First-principles data

We ran GGA-PBEsol on ordered ZnS0.5Te0.5 (P3m1, no. 156) (remark: doubtful: the gap is so narrow that the bands may be inverted) and found that its electron effective mass is 0.11 m₀.
We ran HSE06+D3 on half-Heusler lithium zinc antimonide and found that its average volume per atom is 20.0 A^3/atom.
When Ti3PtB4 (Pmmm, no. 47) is calculated with GGA-PBE, the calculated band gap is 0.00 eV.
When half-Heusler titanium cobalt antimonide (under an applied pressure of 2 GPa) is calculated with GGA-PBEsol, the average volume per atom is 16.2 A^3/atom.
We ran r²SCAN on HfRu (Pm-3m, no. 221) (in the unit cell of TiRu) and found that its electron-phonon resistivity at 300 K is 3.4 μΩ cm.
We ran GGA-PBEsol on In7P4As3 (Cm, no. 8) (+1.2% biaxial strain parallel to (001)) and found that its unit-cell parameter a is 18.56 angstrom, its lattice parameter b is 4.266 angstrom, its length of lattice vector c is 10.26 angstrom, its mass density is 5.093 g cm⁻³, its mean nearest-neighbour distance is 2.571 angstrom and its shortest bond length from P to its first coordination sphere is 2.551 angstrom.
When AgTeS (P2_13, no. 198) is calculated with PBEsol with the coupling to phonons, the electronic specific heat coefficient γ is 8.17 mJ/(mol K²).
We ran r²SCAN on Na2Tl3MnS4 (P1, no. 1) and found that its mass density is 5.38 g cm⁻³, its decomposition energy (negative if stable) is 97 meV/atom and its cohesive energy of the solid is 3.10 eV/atom.